Simulation summary

Formula  Symmetry  Case  Functional  Remark  Result
Ag₂PHSe₄  No. 1  -  r²SCAN  -  E above hull 18 meV/atom; atomization energy per atom 2.81 eV/atom; D_calc 5.12 g/cm^3
Li₂BaW₂O₈  No. 15  compare: mixture  PBEsol against the same mixture relaxed again  -  E(compound) − E(competing-phase mixture) in PBEsol 31 meV/atom
InGa7N8  Cm  -  r2SCAN shifted to the HSE06 gap  -  long-wavelength refractive index 2.27; high-frequency dielectric constant 5.16; real refractive index (589 nm) 2.37; birefringence Δn at long wavelengths 0.027; double refraction for 589 nm light 0.030; direct absorption edge (α = 1 μm⁻¹) 2.72 eV
La₂O(CN₂)₂  No. 15  -  r²SCAN  -  n-type DOS effective mass 2.7 m_0; 300 K effective density of conduction-band states NC 1.1e+20 cm⁻³; energy separation to the next conduction band 0.19 eV; valence-band hole effective mass 2.0 m_0; hole density-of-states effective mass 5.1 m_0; VB effective density of states at room temperature 2.9e+20 cm⁻³
wurtzite BeO  P63mc  B on Be's site  HSE  B_Be(-4) can rearrange into a lower defect; B_Be(-4) may not be converged  (-4/-3) CTL above the VBM 8.71 eV; (-4/-3) CTL below the CBM 0.87 eV
F-43m InAs(110) on F-43m CdS(110)  -  -  HSE  this method missed its lab check  conduction band lineup (InAs measured from CdS) -0.42 eV
Ti6RhPd5  Immm  -  r²SCAN  -  mean net atomic charge of Ti from Bader analysis 1.29 e; mean net atomic charge of Rh from Bader analysis -1.44 e; mean net atomic charge of Pd from Bader analysis -1.25 e
Ti₄GeN₃  No. 194  -  r²SCAN  -  electron–phonon coupling constant λ 0.55; partial λ of the lowest three phonon branches relative to λ_tot 10 %; superconducting transition temperature 3.7 K; superconducting critical temperature Tc (anisotropic calculation) 3.9 K; superconducting transition temperature from the McMillan formula 4.2 K; Tc^AD 4.3 K
Na₃CdSbSe₄  No. 14  -  r2SCAN+rVV10  -  E above hull 0.0 meV/atom; atomization energy per atom 2.98 eV/atom; D_calc 4.46 g/cm^3; ΔHf (incl. SOC) -0.942 eV/atom
CsBaBi₂O₆  No. 225  -  r2SCAN+rVV10  -  formation energy -1.68 eV/atom
ordered Mg₀.₈Zn₀.₂O  No. 12  -  HSE06+D3  -  computed minimum direct energy gap 6.12 eV; D_calc 4.45 g/cm^3; E_compound − E_competing phases 14 meV/atom
Sr₈ZnGa₂  No. 12  -  r²SCAN  -  incompressibility 18 GPa
Ti₄Fe₃Cu  No. 229  -  r²SCAN  -  largest local moment 1.86 Bohr magnetons; Js 0.04 T; absolute spin polarisation at the Fermi level 27 %
perovskite holmium scandate  -  holes in the valence band  HSE  -  Seebeck coefficient at 900 K and a carrier concentration of 1e+18 cm⁻³ 778 μV K⁻¹; Seebeck coefficient at 900 K and a carrier concentration of 1e+19 cm⁻³ 580 μV K⁻¹; Seebeck coefficient at 900 K and a carrier concentration of 1e+20 cm⁻³ 384 μV K⁻¹; Seebeck coefficient at 900 K and a carrier concentration of 1e+21 cm⁻³ 203 μV K⁻¹
Sc₂HfRh₄Zn  No. 166  -  r²SCAN  -  modulus of rigidity 67.4 GPa; modulus of elasticity in tension 178 GPa; transverse contraction ratio 0.32; D_calc 9.78 g/cm^3; bulk modulus under hydrostatic loading 169 GPa; elastic anisotropy index Aᵁ 0.01
BaYAgTe₃  No. 63  Y-site Co  HSE  -  (-2/-1) CTL above the VBM 1.23 eV; (-2/-1) CTL below the CBM 0.13 eV